Computed values

Task: estimate the r2SCAN+U+rVV10 result for Hg3CrO2F6 (space group C2/m).
Answer: energy of formation -1.72 eV/atom

Q: What does HSE06+D3 give for orthorhombic LiInS2?
A: The energy of formation is -1.10 eV/atom.

Task: estimate the r2SCAN+rVV10 result for the (010) surface plane of Sr2BiInSe5 (space group Cmc21) (top layer Se, then Se).
Answer: surface energy 0.54 J/m2

Q: What does DFT (r2SCAN) give for Ti3Co2Al (space group P4/mmm)?
A: The states at the Fermi level per eV per atom of its element (Ti 3d) is 0.87, the states at the Fermi level per eV per atom of its element (Co 3d) is 0.18 and the states at the Fermi level per eV per atom of its element (Al 3p) is 0.071.

Task: estimate the DFT (r2SCAN) result for La2Ge3 (space group P-1).
Answer: states at the Fermi level 0.43 per eV per atom

Task: estimate the DFT (r2SCAN) result for LaYCu10 (space group Pmmm).
Answer: interband ε2 (3 eV) 10 and interband ε2 (5 eV) 6.7

Task: estimate the hybrid DFT (HSE06) result for K2PrCl5 (space group Pnma) (remark: 4f levels left out).
Answer: calculated least direct gap 6.09 eV

Q: What does DFT (r2SCAN) give for K4IrO4 (space group C2/m)?
A: The Curie Weiss temperature is -9.0 K.

Task: estimate the r2SCAN+rVV10 result for AgSb3 (space group R-3m).
Answer: interband ε2 (0.5 eV) 103, interband ε2 (0.75 eV) 71, interband ε2 (1 eV) 48, interband ε2 (1.25 eV) 40, interband ε2 (1.5 eV) 38 and interband ε2 (2 eV) 26

Task: estimate the DFT (r2SCAN) result for BaZn2O3 (space group Immm).
Answer: volume 13.3 Å³/atom

Q: What does DFT (r2SCAN) give for TaSe4 (space group P4/mcc) (remark: doubtful)?
A: The density of states within about 0.2 eV of the Fermi level is 0.268 states/eV per atom.

Q: What does r2SCAN+rVV10 give for anti-K2NiF4-type Sr4P2O?
A: The volume is 26.1 Å³/atom.

Q: What does DFT (r2SCAN) give for Ti3VIr2 (space group P-3m1)?
A: The unscreened plasma energy of free electrons is 3.41 eV, the lowest plasmon is 13.91 eV, the sunlight absorbed by an opaque piece is 41 %, the daylight through a 10 nm film is 13 %, the width of hyperbolic range is 0.00 eV and the mean interband ε2 from 800 to 2500 nm is 34.

Q: What does DD-r2SCANH give for CaPbCdO2Cl2 (space group Cm)?
A: The calculated band gap is 5.06 eV.

Task: estimate the DFT (r2SCAN) result for CaAu6Sn2 (space group P4/mmm).
Answer: permittivity at 633 nm (ε1) -1.7 and permittivity at 633 nm (ε2) 24

Task: estimate the DFT (r2SCAN) result for La2Zn4Ga3Al (space group P-4m2).
Answer: field gradient Vzz (La) 6.17 ×10²¹ V/m², field gradient's asymmetry (La) 0.26, quadrupole coupling size (La) 30.7 MHz, highest NQR line (La) 6.54 MHz, field gradient Vzz (Al) -2.70 ×10²¹ V/m² and field gradient's asymmetry (Al) 0.00